DFT results

Calculations on orthorhombic AlBAsSb in Pmm2, No. 25 (+4.5% uniaxial strain parallel to [001]) with PET-OMat-S (machine-learned potential) yield an atomic volume of 21.5 Å3/atom.

With DFT-HSE06, we obtain for tetragonal ZrLaAs in P4/nmm, No. 129 a bulk elastic modulus of 83 GPa.

With r²SCAN+rVV10 with HSE06 band edges, we obtain for interstitial As in Ga2SbAs in I-42d (remark: further charges may be stable) an E(+1/-1) - E_VBM of 0.52 eV and an E_CBM - E(+1/-1) of 0.55 eV.

With DFT-r2SCAN, we obtain for Ba4Sb2S in I4/mmm a me* of 0.32 m0.